First-principles data

crystal & space group & theory & magnetic moment [μB/formula unit] \\
\hline
pure-silica chabazite (SiO2) & R-3m & r²SCAN+rVV10 & 0.00 \\
TlSc(SO₄)₂ & P3̄m1 & r²SCAN & 0.00 \\